DFT results

At the PET-OMat-S (machine-learned potential) level, Ca4SbAs (space group P4/mmm) shows a volume per atom of 31.2 A^3/atom.